Crystal & Symmetry & Theory & Remark & Mixing energy relative to TaSnSe$_4$ and TaHfSe$_4$ in the P2/m structure [meV/atom] \\
\hline
Ta$_2$HfSnSe$_8$ & C2/m & DFT (LDA) & doubtful: it includes the strain energy of another functional's geometry & 26.75 \\